| crystal | symmetry | system | method | remark | result |
|---|---|---|---|---|---|
| Sr2Cu4GeAs3 | P-4m2 | - | DFT (r2SCAN) | - | calculated band gap E_g 0.00 eV |
| RhSnTe | P21/c | T/K = 300 | DFT (r2SCAN) | - | phonon frequency below which 50% of the heat is carried for a grain size of 100 nm 69 1/cm; phonon frequency below which 90% of the heat is carried for a grain size of 100 nm 138 1/cm |
| KCaBe2(BO3)2F | P-31c | mobile electrons | r²SCAN with spin–orbit coupling | - | S (600 K, doping 1e+18 cm⁻³) -518 μV K⁻¹; S (600 K, doping 1e+19 cm⁻³) -322 μV K⁻¹; S (600 K, doping 1e+20 cm⁻³) -146 μV K⁻¹ |
| Cu2MgGeTe4 | I-42m | F dopant on a Te site (FTe), at the defect's most favorable μ limit | r²SCAN+rVV10 with HSE06 band edges | - | energy of defect formation with the Fermi level at the gap centre 2.41 eV |
| amorphous MgAl2O4 | - | interstitial Cl, mean over sites | hybrid DFT (HSE06) | this method failed its lab check; a learned potential made the glass | (+/0) defect level above the top of the valence band 1.54 eV; (+/0) defect level below the bottom of the conduction band 3.64 eV; (0/−) defect level above the top of the valence band 1.20 eV; (0/−) defect level below the bottom of the conduction band 3.98 eV; (+/−) defect level above the top of the valence band 1.37 eV; (+/−) defect level below the bottom of the conduction band 3.81 eV |
| Ba2Zn4InSi3 | P-4m2 | - | DFT (r2SCAN) | - | D(E_F) 0.21 per eV per atom |
| Cu2BeGeS4 | I-42m | mobile electrons | HSE06 with spin–orbit coupling | - | maximum PF/τ at room temperature 7.4 ×10¹⁰ W/(m K² s); maximum PF/τ at 600 K 21 ×10¹⁰ W/(m K² s); maximum PF/τ at 900 K 36 ×10¹⁰ W/(m K² s) |
| La3Si6N11 | P4bm | - | DFT (r2SCAN) | - | avg. Bader vol. (La) 18.7 Å³; avg. Bader vol. (Si) 3.2 Å³; avg. Bader vol. (N) 16.1 Å³ |
| ordered Ba0.5Ca0.5O | Pnma | - | r²SCAN shifted to the HSE06 gap | - | refractive index n along [100] at λ = 589 nm 1.94; refractive index along the b axis at 589 nm 1.96; refractive index along the c axis at 589 nm 1.92 |
| CuPtCl4 | C2/c | - | r²SCAN+rVV10 | - | nearest-neighbour bond length d(Cu–Cl) 2.26 Å; nearest-neighbour bond length d(Pt–Cl) 2.29 Å |
| orthorhombic CaZrO3 | - | ε = +1.6% along [010], all other strain components zero | rigid-ion Morse (force field) | - | strain energy 3.461 meV atom⁻¹; σ_uniaxial (tensile > 0) 5.254 GPa |
| KMnTe3 | P-1 | - | r²SCAN+rVV10 | - | ΔE_f -0.53 eV per atom |
| walstromite (BaCa2Si3O9) | - | T/K = 300 | DFT (r2SCAN) | - | median phonon MFP for thermal transport 25 nm; median group velocity of heat-carrying phonons 2.9 km s⁻¹; median phonon scattering time for heat-carrying modes 8.1 ps |
| Ag2FeCuAs2O8 | P-4 | - | OFR2 | - | net magnetization 0.36 Bohr magnetons per atom |
| Li5Si3 | R-3m | - | a learned potential, on a structure that the potential relaxed and DFT didn't | - | MLIP-relaxed volume (no DFT relaxation) 15.98 A^3/atom; MLIP formation energy (MLIP-relaxed structure, no DFT relaxation) -0.158 eV per atom; machine-learned force field energy above the hull of competing phases (MLFF-optimised geometry, not optimised by DFT) 89 meV atom⁻¹ |
| MgCu9In2 | R-3m | - | DFT (r2SCAN) | - | ΔE_f -0.01 eV per atom |
| Zr4PdGa(1 0 0) surface | P4/mcc | - | DFT (r2SCAN) | - | electron work function 3.68 eV |
| MgHg2CdS4 | I-42m | - | r²SCAN with spin–orbit coupling | The undoped crystal's own electrons and holes change the coefficient by 10 μV/K or more up to 10¹⁸ per cm³ at 900 K, and the second set's often at heavier doping and lower temperature too. Those values hang on the gap, and on giving electrons and holes the same relaxation time. r2SCAN usually makes a gap too narrow. HSE06 gives these bands a gap of 1.74 eV | undoped conductivity σ divided by scattering time τ at 600 K 8.2e-05 ×10¹⁸ per Ω m s; undoped conductivity σ divided by scattering time τ at 900 K 0.0064 ×10¹⁸ per Ω m s |
| AgC4N3 | Ima2 | +0.8% biaxial strain in the (010) plane | TASK | - | calculated minimum direct band gap 4.204 eV |
| Cs2RbGe2Cl7 | C2/m | - | r²SCAN+rVV10 | - | average Bader charge of Cs 0.88 e; average Bader charge of Rb 0.90 e; average Bader charge of Ge 1.16 e; average Bader charge of Cl -0.71 e |
| P4mm BaTiO3(100) on Fdd2 Au2O3(110) | - | - | r²SCAN+rVV10 with HSE06 band edges | - | valence band offset ΔE_v (positive if lower in Au2O3) -1.49 eV; conduction band offset ΔE_c (positive if lower in Au2O3) -0.710 eV |
| P-4m2 AlInAs2(100) [zincblende (110)] on Fm-3m ZrO2(110) | - | - | r²SCAN+rVV10 with HSE06 band edges | - | valence band offset ΔE_v (positive if lower in ZrO2) 3.56 eV; conduction band offset ΔE_c (positive if lower in ZrO2) -0.0404 eV |
| Ag5In2F12 | C2/m | - | DFT (r2SCAN) | - | convex hull distance ΔE_hull 61 meV atom⁻¹; atomization energy per atom 3.40 eV per atom; density 5.71 g/cm³ |
| Ba0.5Pb0.5Hf0.5Ti0.5O3/BaHf0.5Sn0.5O3 on SrZr0.5Hf0.5O3(001) | - | - | a dielectric-dependent hybrid with spin–orbit coupling | - | valence band offset ΔE_v (positive if lower in BaHf0.5Sn0.5O3) 0.928 eV; calculated band gap of Ba0.5Pb0.5Hf0.5Ti0.5O3 3.60 eV; calculated band gap of BaHf0.5Sn0.5O3 6.69 eV |
| a-In<sub>0.1429</sub>Ga<sub>0.1429</sub>Zn<sub>0.1429</sub>O<sub>0.5714</sub> | - | substitutional W impurity at the In site (W<sub>In</sub>), mean over sites | hybrid DFT (HSE06) | this method failed its lab check; a learned potential made the glass; often metastable | (2+/+) defect level above the top of the valence band 2.89 eV; (2+/+) defect level below the bottom of the conduction band -0.22 eV; (3+/+) defect level above the top of the valence band 2.70 eV; (3+/+) defect level below the bottom of the conduction band -0.03 eV |
| Ge2VO6 | C2/c | - | hybrid DFT (HSE06) | - | high-frequency dielectric constant ε_∞ 3.76; refr. index 1.94; refractive index anisotropy (Δn) 0.089; normal-incidence reflectance below the band gap 0.102; electronic polarizability 13.0 Å³ per formula unit |
| Rh6Zn5Sn | Cmmm | - | DFT (r2SCAN) | - | incompressibility 194 GPa |
| LaZrPt | P4/nmm | - | DFT (r2SCAN) | - | reflectance at 450 nm 52 %; reflectance at 550 nm 51 %; reflectance at 633 nm 53 %; reflectance at 650 nm 53 % |
| La4InGa3 | R-3m | - | DFT (r2SCAN) | - | ħω_p 3.39 eV; root-mean-square Fermi velocity 5.23 ×10⁵ m/s; product of resistivity and mean free path 26.4 ×10⁻¹⁶ Ω m²; ω_p,min 3.28 eV; largest principal plasma frequency 3.45 eV; resistivity–mean free path product along the best axis 25.4 ×10⁻¹⁶ Ω m² |
| BaCu2SbAs | P4/nmm | - | DFT (r2SCAN) | - | ρ × λ (worst axis) 56.5 ×10⁻¹⁶ Ω m² |
| CaYMo2O8 | I-4 | - | r²SCAN+U and HSE06 | - | high-frequency dielectric constant ε_∞ 4.27; ε_0 − ε_∞ 10.7; refr. index 2.07; refractive index anisotropy (Δn) 0.011; normal-incidence reflectance below the band gap 0.121; electronic polarizability 18.9 Å³ per formula unit |
| CaZrIr2 | P4/mmm | neutral Ca monovacancy (VCa), 32-site supercell | r²SCAN+SOC | - | density of states within about 0.4 eV of the Fermi energy 0.372 states/eV per atom |